First-principles data

CaMg<sub>2</sub>Ni<sub>2</sub> in #139 was studied in DFT-HSE06, where its compression modulus equals 59 GPa.
HOSY in #11 was studied in DFT-r2SCAN, where its compression modulus equals 74 GPa.